Compound	Space group	Functional	Remark	Result
ordered AgGaTe₁.₅Se₀.₅	C2	HSE06+SOC	-	S (undoped, highest-σ direction, 600 K) -570 μV/K; S (undoped, highest-σ direction, 900 K) -422 μV/K; S (undoped, second-best conducting axis, 600 K) -614 μV/K; S (undoped, second-best conducting axis, 900 K) -384 μV/K; intrinsic thermopower along the third most conductive direction at 600 K -637 μV/K; intrinsic thermopower along the third most conductive direction at 900 K -415 μV/K
strontium copper antimonide (SrCuSb)	P6₃/mmc	r²SCAN+SOC	The undoped crystal's own electrons and holes change the coefficient by 10 μV/K or more up to 10¹⁹ per cm³ at 300 K, up to 10¹⁹ at 600 K and up to 10²⁰ at 900 K, and the second set's often at heavier doping and lower temperature too. Those values hang on the overlap, and on giving electrons and holes the same relaxation time. r2SCAN can close a real gap. HSE06 gives these bands a gap of 0.23 eV	a-axis Seebeck coefficient αa (undoped, T = 600 K) 14 μV/K; a-axis Seebeck coefficient αa (undoped, T = 900 K) 25 μV/K; intrinsic Scc(300 K) -63 μV/K; intrinsic Scc(600 K) -54 μV/K; intrinsic Scc(900 K) -61 μV/K
hafnium sulfide (HfS₂)	P2₁/m	r²SCAN+SOC	-	900 K thermoelectric power (TEP) without doping -199 μV/K
BaTe2	I4/mcm	r²SCAN+SOC	The undoped crystal's own electrons and holes change the coefficient by 10 μV/K or more up to 10¹⁸ per cm³ at 600 K and up to 10¹⁹ at 900 K, and the second set's often at heavier doping and lower temperature too. Those values hang on the gap, and on giving electrons and holes the same relaxation time. r2SCAN usually makes a gap too narrow. HSE06 gives these bands a gap of 1.06 eV	600 K thermoelectric power (TEP) without doping -24 μV/K; 900 K thermoelectric power (TEP) without doping -21 μV/K
CuYSrSe₂S	Cmcm	HSE06+SOC	-	a-axis Seebeck coefficient αa (undoped, T = 900 K) -502 μV/K; thermoelectric power of the undoped crystal parallel to the b axis at 900 K -270 μV/K; intrinsic Scc(900 K) -290 μV/K
Dy₂O₂Te	I4/mmm	r²SCAN+SOC	-	900 K thermoelectric power (TEP) without doping 488 μV/K
magnesium gallium rhodium oxide (MgGaRhO₄)	Imma	r²SCAN+SOC	The undoped crystal's own electrons and holes change the coefficient by 10 μV/K or more up to 10¹⁸ per cm³ at 900 K, and the second set's often at heavier doping and lower temperature too. Those values hang on the gap, and on giving electrons and holes the same relaxation time. r2SCAN usually makes a gap too narrow. HSE06 gives these bands a gap of 2.60 eV	600 K thermoelectric power (TEP) without doping -553 μV/K; 900 K thermoelectric power (TEP) without doping -423 μV/K
CoAsS	P213	r²SCAN+SOC	The undoped crystal's own electrons and holes change the coefficient by 10 μV/K or more up to 10¹⁸ per cm³ at 900 K, and the second set's often at heavier doping and lower temperature too. Those values hang on the gap, and on giving electrons and holes the same relaxation time. r2SCAN usually makes a gap too narrow. HSE06 gives these bands a gap of 1.72 eV	600 K thermoelectric power (TEP) without doping 568 μV/K; 900 K thermoelectric power (TEP) without doping 271 μV/K
ordered InSe₀.₅S₀.₅	R3m	HSE06+SOC	-	a-axis Seebeck coefficient αa (undoped, T = 300 K) -715 μV/K; a-axis Seebeck coefficient αa (undoped, T = 600 K) -409 μV/K; a-axis Seebeck coefficient αa (undoped, T = 900 K) -307 μV/K; intrinsic Scc(300 K) 479 μV/K; intrinsic Scc(600 K) 275 μV/K; intrinsic Scc(900 K) 174 μV/K
CdSb-type ZnAs	-	r²SCAN+SOC	The undoped crystal's own electrons and holes change the coefficient by 10 μV/K or more up to 10¹⁸ per cm³ at 600 K and up to 10¹⁹ at 900 K, and the second set's often at heavier doping and lower temperature too. Those values hang on the gap, and on giving electrons and holes the same relaxation time. r2SCAN usually makes a gap too narrow. HSE06 gives these bands a gap of 0.90 eV	300 K thermoelectric power (TEP) without doping -277 μV/K; 600 K thermoelectric power (TEP) without doping -167 μV/K; 900 K thermoelectric power (TEP) without doping -125 μV/K
half-Heusler SnPdTi	-	HSE06+SOC	-	600 K thermoelectric power (TEP) without doping -149 μV/K; 900 K thermoelectric power (TEP) without doping -80 μV/K
strontium indium aluminum telluride (SrInAlTe₄)	P4/nbm	HSE06+SOC	-	900 K thermoelectric power (TEP) without doping -465 μV/K
wurtz-stannite CdAg₂GeS₄	-	r²SCAN+SOC	The undoped crystal's own electrons and holes change the coefficient by 10 μV/K or more up to 10¹⁸ per cm³ at 900 K, and the second set's often at heavier doping and lower temperature too. Those values hang on the gap, and on giving electrons and holes the same relaxation time. r2SCAN usually makes a gap too narrow. HSE06 gives these bands a gap of 1.75 eV	600 K thermoelectric power (TEP) without doping -658 μV/K; 900 K thermoelectric power (TEP) without doping -456 μV/K
stannite CdCu₂GeS₄	-	r²SCAN+SOC	The undoped crystal's own electrons and holes change the coefficient by 10 μV/K or more up to 10¹⁹ per cm³ at 900 K, and the second set's often at heavier doping and lower temperature too. Those values hang on the gap, and on giving electrons and holes the same relaxation time. r2SCAN usually makes a gap too narrow. HSE06 gives these bands a gap of 1.60 eV	a-axis Seebeck coefficient αa (undoped, T = 600 K) -407 μV/K; a-axis Seebeck coefficient αa (undoped, T = 900 K) -255 μV/K; intrinsic Scc(600 K) -444 μV/K; intrinsic Scc(900 K) -293 μV/K
Li₇Sn₂ intermetallic	Cmmm	r²SCAN+SOC	The undoped crystal's own electrons and holes change the coefficient by 10 μV/K or more up to 10²⁰ per cm³ at 300 K, up to 10²¹ at 600 K and up to 10²¹ at 900 K, and the second set's often at heavier doping and lower temperature too. Those values, of which some even have their sign reversed, hang on the overlap, and on giving electrons and holes the same relaxation time. r2SCAN can close a real gap. HSE06 gives these bands no gap	a-axis Seebeck coefficient αa (undoped, T = 300 K) -21 μV/K; a-axis Seebeck coefficient αa (undoped, T = 600 K) -34 μV/K; a-axis Seebeck coefficient αa (undoped, T = 900 K) -37 μV/K; thermoelectric power of the undoped crystal parallel to the b axis at room temperature -13 μV/K; thermoelectric power of the undoped crystal parallel to the b axis at 600 K -13 μV/K; thermoelectric power of the undoped crystal parallel to the b axis at 900 K -6 μV/K
iridium germanide (Ir₃Ge₇)	Im3̄m	r²SCAN+SOC	The undoped crystal's own electrons and holes change the coefficient by 10 μV/K or more up to 10²¹ per cm³ at 300 K, up to 10²¹ at 600 K and up to 10²¹ at 900 K, and the second set's often at heavier doping and lower temperature too. Those values hang on the overlap, and on giving electrons and holes the same relaxation time. HSE06 gives these bands no gap	300 K thermoelectric power (TEP) without doping 38 μV/K; 600 K thermoelectric power (TEP) without doping 43 μV/K; 900 K thermoelectric power (TEP) without doping 33 μV/K